Computed values

La2GaAlO6 [C2/m] by DFT (r2SCAN) -> La 5d orbital occupancy per atom 1.1, centroid of the occupied La 5d PDOS (E_VBM = 0) -2.39 eV, La 4f orbital occupancy per atom 0.2, centroid of the occupied La 4f PDOS (E_VBM = 0) -1.54 eV, Ga 4s orbital occupancy per atom 0.5, centroid of the occupied Ga 4s PDOS (E_VBM = 0) -6.14 eV